With r2SCAN+SOC, we obtain for MoCuAl4 (P4/mmm, no. 123) a volume of the conventional unit cell (6 atoms) of 102.1 Å³.
With r²SCAN, we obtain for Li2EuGeSe4 (I-42m) a volume of the conventional unit cell (Z = 2) of 379.7 Å³ and a volume per atom of 23.73 Å³.
With r²SCAN, we obtain for Cu4In3Bi (C2/c, no. 15) a volume of the conventional unit cell (32 atoms) of 612.7 Å³.
Calculations on Y2GaSi2 (P4/mbm, no. 127) with PBEsol yield a volume of the conventional unit cell (Z = 2) of 198.4 Å³.
Calculations on CaNi5AlGa (Cmcm, no. 63) with PBEsol yield a volume of the conventional unit cell (Z = 4) of 410.1 Å³ and a volume per atom of 12.82 Å³.
With r²SCAN, we obtain for Mn3Ni2Si (Fd-3m, no. 227) a volume of the conventional unit cell (96 atoms) of 1217 Å³ and a volume per atom of 12.68 Å³.
With HSE06, we obtain for RbAgF5 (C2/m, no. 12) (remark: doubtful: it relaxed to a cell whose proportions differ from the given one's by over 8%) a volume of the conventional unit cell (14 atoms) of 245.0 Å³.
With rVV10, we obtain for Sn2OF2 (C2/m, no. 12) a volume of the conventional unit cell (Z = 4) of 378.6 Å³.
Calculations on Re2S2SeTe (P3m1) with rev-vdW-DF2 yield a volume of the conventional unit cell of 118.4 Å³ and a number of atoms in the cell of 6.
With PBEsol, we obtain for MnFe3Si4 (R3, no. 146) a volume of the conventional unit cell (hexagonal axes, 24 atoms) of 259.1 Å³.
With r²SCAN, we obtain for K2U2O7 (P2_1/c, no. 14) a volume of the conventional unit cell of 368.7 Å³, a number of formula units Z of 2 and a volume per atom of 16.76 Å³.
With GFN1-xTB (tight binding), we obtain for NbMoS4 (P-6m2) a volume of the conventional unit cell (6 atoms) of 102.3 Å³.
Calculations on fcc Co with r2SCAN+rVV10 yield a volume of the conventional unit cell of 42.92 Å³ and a number of atoms in the cell of 4.
With PBEsol, we obtain for Hf2C (P-3m1, no. 164) a volume of the conventional unit cell of 48.44 Å³ and a number of atoms in the cell of 3.
With r2SCAN+rVV10, we obtain for NaLuTe2 (I41/amd) a volume of the conventional unit cell of 470.9 Å³, a number of formula units Z of 4 and a volume per atom of 29.43 Å³.
With PBEsol, we obtain for Ir3RhAl4 (Im-3m, no. 229) a volume of the conventional unit cell (Z = 2) of 213.0 Å³.
Calculations on ZrTi2O6 (C2/m, no. 12) with HSE06 yield a volume of the conventional unit cell of 206.1 Å³ and a number of atoms in the cell of 18.
Calculations on PtPd5As (P4/mmm, no. 123) with PET-MAD-S 1.6 (machine-learned potential) yield a volume of the conventional unit cell (7 atoms) of 109.6 Å³ and a volume per atom of 15.66 Å³.
Calculations on Pd7Pt (Fm-3m, no. 225) with r²SCAN yield a volume of the conventional unit cell (Z = 4) of 480.6 Å³.
Calculations on CaCo2O4 (P21/m) with r²SCAN yield a volume of the conventional unit cell (28 atoms) of 297.9 Å³.
Calculations on TaSi7C8 (R3m) with SevenNet-0 (machine-learned potential) yield a volume of the conventional unit cell (hexagonal axes) of 523.1 Å³ and a number of formula units Z of 3.
Calculations on VP2O7 (P2_1, no. 4) with r2SCAN+U yield a volume of the conventional unit cell (Z = 2) of 251.6 Å³ and a volume per atom of 12.58 Å³.
Calculations on La3LuCr4C2Si4 (Amm2, no. 38) with PBEsol yield a volume of the conventional unit cell (28 atoms) of 477.8 Å³.
Calculations on PtAlNbO6 (P1, no. 1) with r²SCAN yield a volume of the conventional unit cell (Z = 2) of 186.8 Å³ and a volume per atom of 10.38 Å³.
Calculations on rock-salt InAs (Fm-3m, no. 225) with HISS yield a volume of the conventional unit cell (8 atoms) of 180.1 Å³.
Calculations on Pd5Al3 (Cmmm, no. 65) with r²SCAN yield a volume of the conventional unit cell of 228.9 Å³, a number of atoms in the cell of 16 and a volume per atom of 14.31 Å³.
With PBEsol, we obtain for MgPt3 (Pm-3m, no. 221) a volume of the conventional unit cell of 59.80 Å³ and a number of formula units Z of 1.
With r2SCAN+U, we obtain for DyFeGe2O7 (C2/m, no. 12) a volume of the conventional unit cell of 543.4 Å³ and a number of formula units Z of 4.
With r2SCAN+rVV10, we obtain for Sr2InSbSe5 (Cmc21) a volume of the conventional unit cell of 996.1 Å³ and a number of atoms in the cell of 36.
Calculations on ordered BaZr0.5Ti0.5O3 (Fm-3m, no. 225) with HSE06 yield a volume of the conventional unit cell of 543.6 Å³ and a number of atoms in the cell of 40.
Calculations on CaNi2Al (P6_3/mmc, no. 194) with r²SCAN yield a volume of the conventional unit cell (Z = 2) of 144.0 Å³.
Calculations on Cu2TeI6 (R-3, no. 148) with HSE06+D3 yield a volume of the conventional unit cell (hexagonal axes, Z = 3) of 993.2 Å³.